Computed values

BiMg2InO6 [R3, #146] / r2SCAN shifted to the HSE06 gap / index of refraction at 589 nm for light polarized perpendicular to the c-axis 2.21 / refractive index along the c axis at 589 nm 2.15